Calculated properties

Q: What does GLLB-SC give for CdZn$_{2}$S$_{2}$Se in Imm2?
A: The electron effective mass is 0.16 electron masses.

Task: estimate the r²SCAN result for CaN in C2/m.
Answer: density 2.56 g/cm³ and cohesive energy 4.29 eV/atom

Q: What does r²SCAN give for CuBe2BS4 in Pc?
A: The density is 3.20 g/cm³, the energy above competing phases is 27 meV/atom and the cohesive energy is 4.49 eV/atom.

Task: estimate the LAK result for CsKNaP in P-6m2.
Answer: magnetic moment 0.00 μB per atom

Task: estimate the r²SCAN result for Hf5Se2S13 in P21/m.
Answer: electron effective mass 0.21 electron masses

Task: estimate the r²SCAN result for half-Heusler LiGaSn.
Answer: density 5.12 g/cm³, cohesive energy 2.87 eV/atom and states at Fermi level 0.025 per eV per atom

Task: estimate the r2SCAN+U result for K$_{4}$V$_{7}$SbO$_{20}$ in Pc.
Answer: density 3.28 g/cm³ and energy above competing phases 24 meV/atom

Q: What does LDA give for CdHSCl in Pmn2$_{1}$?
A: The depth of absorption at 30.4 nm by TDDFT is 34.9 nm, the depth of absorption at 58.4 nm by TDDFT is 15.2 nm, the reflectance at 30.4 nm by TDDFT is 0.31 %, the reflectance at 58.4 nm by TDDFT is 5.4 % and the depth of absorption at 30.4 nm over that at 58.4 nm is 2.3.